Simulation summary

Sc5HfN4 in C2/m, no. 12 was studied in r2SCAN, where its stiffness matrix element C46 equals 0.9 GPa.
Within r2SCAN+rVV10, CrSbSe3 in Pnma is found to have a stiffness matrix element C11 of 56.0 GPa, a stiffness matrix element C12 of 31.9 GPa, a stiffness matrix element C13 of 26.4 GPa, a stiffness matrix element C22 of 110 GPa, a stiffness matrix element C23 of 22.5 GPa and a stiffness matrix element C33 of 60.0 GPa.
Sr2EuSbO6 in P21/c, no. 14 was studied in r2SCAN, where its stiffness matrix element C11 equals 220 GPa, its stiffness matrix element C12 equals 109 GPa, its stiffness matrix element C13 equals 88.7 GPa, its stiffness matrix element C22 equals 216 GPa, its stiffness matrix element C23 equals 88.3 GPa and its stiffness matrix element C33 equals 232 GPa.
AgRhTe4 in P2/m, no. 10 was studied in r2SCAN+rVV10, where its stiffness matrix element C46 equals 3.7 GPa.
Within r2SCAN, NaNO in P21/c is found to have a stiffness matrix element C44 of 19.0 GPa, a stiffness matrix element C55 of 14.8 GPa, a stiffness matrix element C66 of 33.6 GPa, a stiffness matrix element C15 of -3.7 GPa, a stiffness matrix element C25 of 5.3 GPa and a stiffness matrix element C35 of -3.2 GPa.
K2Hg3Ge2S8 in C2, no. 5 was studied in r2SCAN+rVV10, where its stiffness matrix element C46 equals 0.1 GPa.
Ti5GaSb3 in P63/mcm, no. 193 was studied in r2SCAN, where its stiffness matrix element C11 equals 230 GPa, its stiffness matrix element C12 equals 83.4 GPa, its stiffness matrix element C13 equals 59.3 GPa, its stiffness matrix element C33 equals 252 GPa and its stiffness matrix element C44 equals 69.5 GPa.
TaWRh6 in P4/mmm was studied in r2SCAN, where its stiffness matrix element C11 equals 548 GPa, its stiffness matrix element C12 equals 135 GPa, its stiffness matrix element C13 equals 215 GPa, its stiffness matrix element C33 equals 473 GPa, its stiffness matrix element C44 equals 208 GPa and its stiffness matrix element C66 equals 129 GPa.
Within r2SCAN, PtSi3P2 in P1, no. 1 is found to have a stiffness matrix element C24 of -30.5 GPa, a stiffness matrix element C25 of -27.1 GPa, a stiffness matrix element C26 of 13.6 GPa, a stiffness matrix element C34 of 18.0 GPa, a stiffness matrix element C35 of 16.8 GPa and a stiffness matrix element C36 of -8.3 GPa.
Within r2SCAN, SrAu2(SO4)4 in C2/m, no. 12 is found to have a stiffness matrix element C11 of 36.5 GPa, a stiffness matrix element C12 of 10.1 GPa, a stiffness matrix element C13 of 6.8 GPa, a stiffness matrix element C22 of 110 GPa, a stiffness matrix element C23 of 26.3 GPa and a stiffness matrix element C33 of 49.1 GPa.
Within r2SCAN, PtIn in C2/m, no. 12 is found to have a stiffness matrix element C46 of 3.1 GPa.
Y5SiTe4 in I4/m, no. 87 was studied in r2SCAN+rVV10, where its stiffness matrix element C16 equals 16.4 GPa.
Mn5Ti(PO4)6 in P1, no. 1 was studied in r2SCAN+U, where its stiffness matrix element C24 equals -1.5 GPa, its stiffness matrix element C25 equals -9.4 GPa, its stiffness matrix element C26 equals 1.4 GPa, its stiffness matrix element C34 equals -1.5 GPa, its stiffness matrix element C35 equals -8.4 GPa and its stiffness matrix element C36 equals 1.3 GPa.
Within r2SCAN+U, CrSiF6 in P-1 is found to have a stiffness matrix element C44 of 37.7 GPa, a stiffness matrix element C55 of 48.4 GPa, a stiffness matrix element C66 of 28.9 GPa, a stiffness matrix element C14 of 16.8 GPa, a stiffness matrix element C15 of -9.9 GPa and a stiffness matrix element C16 of 3.7 GPa.
Within r2SCAN+U, ZnCoSnO4 in Imma is found to have a stiffness matrix element C11 of 231 GPa, a stiffness matrix element C12 of 94.0 GPa, a stiffness matrix element C13 of 128 GPa, a stiffness matrix element C22 of 315 GPa, a stiffness matrix element C23 of 133 GPa and a stiffness matrix element C33 of 224 GPa.
Within r2SCAN, La6MgRu2 in C2/m, no. 12 is found to have a stiffness matrix element C11 of 53.0 GPa, a stiffness matrix element C12 of 42.6 GPa, a stiffness matrix element C13 of 13.0 GPa, a stiffness matrix element C22 of 61.2 GPa, a stiffness matrix element C23 of 15.0 GPa and a stiffness matrix element C33 of 67.0 GPa.
La2AuIn3 in Pmm2 was studied in r2SCAN, where its stiffness matrix element C11 equals 65.0 GPa, its stiffness matrix element C12 equals 43.3 GPa, its stiffness matrix element C13 equals 42.0 GPa, its stiffness matrix element C22 equals 131 GPa, its stiffness matrix element C23 equals 48.6 GPa and its stiffness matrix element C33 equals 134 GPa.
Ba2ScMoO6 in I4/mmm, no. 139 was studied in r2SCAN+U, where its stiffness matrix element C11 equals 289 GPa, its stiffness matrix element C12 equals 95.7 GPa, its stiffness matrix element C13 equals 88.9 GPa, its stiffness matrix element C33 equals 304 GPa, its stiffness matrix element C44 equals 71.6 GPa and its stiffness matrix element C66 equals 98.9 GPa.
Within r2SCAN, ZrPd6Au5 in Cmmm is found to have a stiffness matrix element C44 of 72.0 GPa, a stiffness matrix element C55 of 76.2 GPa and a stiffness matrix element C66 of 52.9 GPa.
Within r2SCAN, RhOF in P21 is found to have a stiffness matrix element C11 of 151 GPa, a stiffness matrix element C12 of 130 GPa, a stiffness matrix element C13 of 104 GPa, a stiffness matrix element C22 of 193 GPa, a stiffness matrix element C23 of 127 GPa and a stiffness matrix element C33 of 273 GPa.
Ni4P3S5 in R3 was studied in r2SCAN, where its stiffness matrix element C15 equals 0.8 GPa.
SrCaCu2Ga2 in P-3m1 was studied in r2SCAN, where its stiffness matrix element C11 equals 90.2 GPa, its stiffness matrix element C12 equals 54.6 GPa, its stiffness matrix element C13 equals 42.0 GPa, its stiffness matrix element C33 equals 45.2 GPa, its stiffness matrix element C44 equals 27.6 GPa and its stiffness matrix element C14 equals 1.2 GPa.
Ba3Ag4As4 in Immm was studied in r2SCAN+rVV10, where its stiffness matrix element C11 equals 107 GPa, its stiffness matrix element C12 equals 52.0 GPa, its stiffness matrix element C13 equals 32.7 GPa, its stiffness matrix element C22 equals 95.6 GPa, its stiffness matrix element C23 equals 28.0 GPa and its stiffness matrix element C33 equals 121 GPa.
Mn2Rh in Cmcm, no. 63 was studied in r2SCAN, where its stiffness matrix element C44 equals 101 GPa, its stiffness matrix element C55 equals 118 GPa and its stiffness matrix element C66 equals 121 GPa.
Within r2SCAN, MgTiAuZn in F-43m is found to have a stiffness matrix element C11 of 136 GPa, a stiffness matrix element C12 of 99.9 GPa and a stiffness matrix element C44 of 77.8 GPa.
Within r2SCAN, Y2Pd3Au2 in C2/m, no. 12 is found to have a stiffness matrix element C11 of 177 GPa, a stiffness matrix element C12 of 99.6 GPa, a stiffness matrix element C13 of 83.9 GPa, a stiffness matrix element C22 of 158 GPa, a stiffness matrix element C23 of 109 GPa and a stiffness matrix element C33 of 141 GPa.
NiRh3Ga in Cmcm, no. 63 was studied in r2SCAN, where its stiffness matrix element C44 equals 142 GPa, its stiffness matrix element C55 equals 113 GPa and its stiffness matrix element C66 equals 141 GPa.
CuAsTe in Pnma, no. 62 was studied in r2SCAN, where its stiffness matrix element C11 equals 104 GPa, its stiffness matrix element C12 equals 39.9 GPa, its stiffness matrix element C13 equals 42.5 GPa, its stiffness matrix element C22 equals 89.4 GPa, its stiffness matrix element C23 equals 56.0 GPa and its stiffness matrix element C33 equals 74.2 GPa.
Within r2SCAN, YbAu in Pnma, no. 62 is found to have a stiffness matrix element C11 of 80.4 GPa, a stiffness matrix element C12 of 60.7 GPa, a stiffness matrix element C13 of 45.2 GPa, a stiffness matrix element C22 of 104 GPa, a stiffness matrix element C23 of 59.8 GPa and a stiffness matrix element C33 of 104 GPa.
Mn2Fe3Al3 in Immm, no. 71 was studied in r2SCAN, where its stiffness matrix element C11 equals 187 GPa, its stiffness matrix element C12 equals 88.7 GPa, its stiffness matrix element C13 equals 69.0 GPa, its stiffness matrix element C22 equals 133 GPa, its stiffness matrix element C23 equals 135 GPa and its stiffness matrix element C33 equals 157 GPa.
Within r2SCAN, BaB2S6 in Cmce, no. 64 is found to have a stiffness matrix element C11 of 82.4 GPa, a stiffness matrix element C12 of 47.7 GPa, a stiffness matrix element C13 of 7.2 GPa, a stiffness matrix element C22 of 91.7 GPa, a stiffness matrix element C23 of 8.5 GPa and a stiffness matrix element C33 of 36.3 GPa.
ZnMn3(P2O7)2 in P21/c was studied in r2SCAN+U, where its stiffness matrix element C46 equals -6.0 GPa.